| Compound | Symmetry | System | Theory | Remark | Result |
|---|---|---|---|---|---|
| wurtzite AlN | - | interstitial Br (Br_{i}) diffusion, +1 charge state | CCSD(T) embedded in RPA+ | In r2SCAN another form that isn't compact lies up to 0.2 eV below the one that the barrier counts from; this method missed its lab check | E_m (3D) 1.66 eV |
| 3C-SiC | - | vacancy-assisted diffusion of substitutional As on Si sites, neutral, unpaired electrons: 1 | HSE06 | In earlier runs, with structures that HSE06 relaxed itself, its barrier was 4.90 eV, so r2SCAN's may not suit this or the later methods; this method missed its lab check | E_m (3D) 4.80 eV |
| HfO2 | - | Be migration by the interstitial mechanism, polar orthorhombic, charge +2 | CCSD(T) embedded in RPA+ | this method missed its lab check | barrier height for migration in the [0 0 1] direction 0.88 eV |
| wurtzite GaN | - | interstitial Ti (Ti_{i}) diffusion, +2 charge state, unpaired electrons: 2 | RPA+ on r²SCAN's orbitals | If the spin changes on the way, to 0 unpaired electrons, the barrier in r2SCAN could be as low as 1.26 eV; If the spin changes on the way, to 0 unpaired electrons, the barrier in HSE06 could be as low as 1.52 eV; this method missed its lab check | E_mig (within the (0 0 1) plane) 2.13 eV |
| BAs | F-43m | P migration by the interstitial mechanism, zinc-blende, charge +1 | r²SCAN | - | E_m (3D) 1.42 eV |
| bixbyite In2O3 | - | interstitial Ge (Ge_{i}) diffusion, +2 charge state | r²SCAN | this method missed its lab check | E_m (3D) 0.93 eV |
| AlB2-type ZrB2 | P6/mmm, no. 191 | interstitial B (B_{i}) diffusion, path: the easiest | r²SCAN on a learned potential's paths | - | migration barrier 0.41 eV |
| Sc3Co2Si3 | Cmcm | Sc migration by the interstitial mechanism, path: the easiest | r²SCAN on a learned potential's paths | - | migration barrier 0.20 eV |
| monoclinic ZrO2 | - | interstitial C (C_{i}) diffusion, +4 charge state | r²SCAN | this method missed its lab check | barrier height for migration in the [0 0 1] direction 0.80 eV |
| zinc-blende BN | - | interstitial Pt (Pt_{i}) diffusion, neutral | r²SCAN | - | E_m (3D) 4.33 eV |